S1 Te3 V1 W1 (#156), spins alternating (0001) planes by DFT (LDA) (remark: doubtful: it includes the strain energy of another functional's geometry) -> relative energy vs. FM start 0.24 meV per V atom